Calculated properties

DFT-r2SCAN predicts that rhombohedral GaAl₆P₇ (R3m) has a cell volume (hexagonal axes, 42 atoms) of 858.9 Å³.
DFT-r2SCAN predicts that CaZnO2 (I41/amd) has a volume of the unit cell of 190.4 Å³ and a number of formula units Z of 4.
r2SCAN+rVV10 gives Cs2OsCl6 (Fm-3m) a cell volume V (Z = 4) of 1038 Å³ and a volume per atom of 28.82 Å³.
r2SCAN+D3(BJ)-ATM+SOC gives monoclinic LuAlCl₆ (C2) a unit cell volume of 408.1 Å³, a number of formula units Z of 2 and a volume per atom of 25.51 Å³.